## pseudowollastonite-type BaGeO3, point defect F_O, Wyckoff position 8f (0.22, 0.41, 0.39)
r2SCAN with HSE06 band edges results
free-to-bound emission linewidth at 300 K (hole capture in charge state -1): 0.75 eV

## Sc5FeZn4 in P4/mmm, No. 123
r2SCAN results
mass per unit volume: 4.97 g/cm³

## ordered CdTe0.25Se0.75 in P-43m, No. 215
r2SCAN+rVV10 and r2SCAN results
Fröhlich polaron constant α of conduction electrons: 0.336
stabilisation energy of the electron polaron: 8.2 meV
electron polaron effective mass: 0.094 m_e
valence-band Fröhlich constant: 0.892
E_bind of the hole polaron: 22 meV
hole-polaron mass m_pol: 0.88 m_e

## TiTa4Re4Os in R-3m, No. 166, (11-23) facet
r2SCAN results
electron work function: 4.3 eV

## IrTeF in P3m1
HSE06+D3 results
mass per unit volume: 9.932 g/cm³
average distance from each atom to its closest neighbor: 2.424 Å
unit-cell edge length a: 3.638 Å
c-axis lattice parameter: 4.942 Å
average distance from the Te site to its 3 nearest neighbors: 2.510 Å

## C14H10O6S in P21/m, No. 11
r2SCAN+rVV10 results
V_zz at the S nucleus: 0.83 ×10²¹ V/m²
EFG asymmetry parameter η at the S site: 0.94
S quadrupolar coupling constant C_Q (absolute value): 1.40 MHz
frequency of the uppermost S NQR line: 0.794 MHz

## Rb2VI5Br in Fmm2
r2SCAN+U+rVV10 results
V spin moment magnitude (with SOC): 1.73 μB

## ordered Sr0.2Ca0.8Ag in P4/mmm, No. 123, (001)-plane biaxial strain: +1%, cell clamped out of plane
PBEsol results
E_strain: 1.479 meV atom⁻¹
avg. in-plane stress (+ = tension): 0.927 GPa